Computed values

We ran DFT-LDA on cubic BaSrGe2O6 (Fm-3m, No. 225) and found that its average volume per atom is 11 Å3/atom.
We ran r²SCAN on YPt2Si (Cmcm) and found that its average imaginary part of the interband relative permittivity (800–2500 nm) is 16.